DFT results

D03 Cu3Al | EAM (force field) | lowest optical phonon at the zone centre (negative if imaginary) 224.1 cm⁻¹